DFT results

[PBEsol] SeTi2 [P63/mmc, #194]: ρλ along the c-axis = 72.58 10⁻¹⁶ Ω m²
[MACE-MPA-0 (machine-learned potential)] AuCuNi6 [P2/m, #10], 1/1 SL: heat of formation = 0.10 eV/atom
[r2SCAN] Sr2UNiO6 [Fm-3m] (remark: doubtful): harmonic average of the effective mass of holes over crystal directions = 1.555 m₀
[r2SCAN] Ag2BaSSe3Sn [P1, #1] (remark: signs depend on the cell's orientation): SHG tensor component d13 = -5.01 pm/V, SHG tensor component d31 = -3.75 pm/V, SHG tensor component d14 = -3.03 pm/V, SHG tensor component d16 = -2.37 pm/V
[r2SCAN+U] CuLa2O12Se4 [P21/c, #14]: Cu NQCC (absolute value) = 45.4 MHz, highest ν_NQR(Cu) = 22.8 MHz
[r2SCAN + spin-orbit coupling] O3PdSr [R-3c, #167]: VB spin splitting = 0.00 meV, valence-band spin-splitting constant = 0.00 eV Å, spin-orbit-induced spin splitting in the conduction band = 0.00 meV, k-linear conduction-band spin-splitting coefficient = 0.00 eV Å
[r2SCAN] AuRh3Sc4 [Pmmm, #47]: Fermi-level density of states g(EF) in the presence of SOC = 0.49 per eV per atom
[HSE06] ISeZr [Pmmn, #59]: theoretical band gap with SOC = 0.00 eV
[HSE06] hexagonal BN, substitutional tungsten on the boron site: free-to-bound emission linewidth at 300 K (hole capture in charge state 0) = 0.66 eV
[r2SCAN+U shifted to the HSE06 gap] F6MnRa2 [P-3m1, #164]: ordinary index no at 589 nm (E ⊥ c) = 1.62, RI at 589 nm (along c) = 1.61
[r2SCAN+U] CaFeNi2O12P3 [Imma, #74]: average QTAIM charge of Ca = 1.72 e, average QTAIM charge of Ni = 1.41 e, average QTAIM charge of Fe = 2.04 e, average QTAIM charge of P = 3.87 e, average QTAIM charge of O = -1.51 e
[r2SCAN+rVV10] amorphous Sb39Ge28Se33 (remark: a learned potential made the glass): vibrational specific heat (harmonic, T = 100 K) = 0.198 kJ/(kg K), vibrational specific heat (harmonic, T = 150 K) = 0.229 kJ/(kg K), vibrational specific heat (harmonic, T = 200 K) = 0.244 kJ/(kg K), vibrational specific heat (harmonic, T = 250 K) = 0.251 kJ/(kg K), vibrational specific heat (harmonic, T = 300 K) = 0.255 kJ/(kg K), vibrational specific heat (harmonic, T = 400 K) = 0.260 kJ/(kg K)